DFT results

crystal; space group; system; method; remark; result
Zr2Ni2GaBi; I-42d; at 600 K; r²SCAN; -; "cutoff frequency for 50% of the phonon heat transport in 100 nm grains 71 cm⁻¹; cutoff frequency for 90% of the phonon heat transport in 100 nm grains 154 cm⁻¹"
Ti2GaN; R-3m, No. 166; +0.75% shear deformation between [1-100] and [0001]; PBEsol; without LO-TO splitting; highest phonon wavenumber at q = 0 (without LO–TO splitting) 616 cm⁻¹
Cs2FeTiS4; Fddd, No. 70; -; r2SCAN+rVV10; -; "electron DOS mass mde 5.9 m₀; effective DOS Nc (T = 300 K) 3.6e+20 cm^-3; energy separation to the next conduction band of the same spin 0.16 eV; effective mass of holes 4.8 m₀; hole DOS mass mdh 7.7 m₀; effective density of states at the valence band edge at 300 K 5.3e+20 cm^-3"
KNiUS4; P2_1/m, No. 11; -; r²SCAN; -; "Vzz(K) 1.11 ×10²¹ V/m²; K quadrupolar asymmetry parameter ηQ 0.36; magnitude of e²qQ/h at the K site 1.61 MHz; K NQR frequency ν_NQR (highest line) 0.825 MHz; Vzz(Ni) 6.30 ×10²¹ V/m²; Ni quadrupolar asymmetry parameter ηQ 0.41"